Computed values

| crystal | symmetry | theory | unit cell volume (28 atoms) [Å³] |
|---|---|---|---|
| HfWO5 | P21/c | r²SCAN+rVV10 | 339.4 |